crystal & space group & case & method & result \\
\hline
C10H12F6NO2P & P-1 & - & r²SCAN+rVV10 & mean Bader charge (C) 0.19 e; mean Bader charge (H) 0.24 e; mean Bader charge (P) 4.00 e; mean Bader charge (O) -1.22 e; mean Bader charge (N) -1.31 e; mean Bader charge (F) -0.83 e \\
La2Co2Ga & Immm & - & DFT (r2SCAN) & quadrupole coupling size (Co) 43.6 MHz; highest NQR line (Co) 8.88 MHz; field gradient Vzz (Ga) 8.18 ×10²¹ V/m²; field gradient's asymmetry (Ga) 0.52; quadrupole coupling size (Ga) 33.8 MHz; highest NQR line (Ga) 17.7 MHz \\
Ba2Hf3O8 & C2/m & (31-1) surface, ending in O over O and Hf & DFT (r2SCAN) & calculated gap at face 4.57 eV \\
NiHf$_4$As & No. 97 & - & DFT (r2SCAN) & interband ε2 (3 eV) 14; interband ε2 (5 eV) 8.8 \\
VInF$_3$ & No. 221 & - & hybrid DFT (HSE06) & electronic permittivity 3.55; refractive index 1.88; birefringence 0.000; reflectance below the gap 0.094; electronic polarisability 8.05 Å³ per formula unit \\
Ga$_2$In$_4$P$_5$As & No. 156 & +3% uniaxial strain along [1-100] & DFT (r2SCAN) & calculated band gap 0.32 eV \\
Ir$_5$Hf$_4$Ca & No. 123 & - & DFT (r2SCAN) & formation energy -0.90 eV/atom \\
(0 0 1)-oriented ordered Na$_{1.5}$Li$_{0.5}$HfS$_3$ surface & No. 12 & - & DFT (r2SCAN) & surface energy 0.50 J/m2 \\